First-principles data

FeInO3 [R3m] by hybrid DFT (HSE06) -> magnetic moment per formula unit 0.00 μB
Ba3EuTi4O10 [I4/mmm] by DFT (r2SCAN) (remark: another spin order may be lower) -> magnetic moment per formula unit 7.41 μB
Tl2TiS3 [P21/m] by DFT (r2SCAN) -> magnetic moment per formula unit 0.00 μB
BaSrTiO4 [I4mm] by DFT (r2SCAN) -> magnetic moment per formula unit 0.00 μB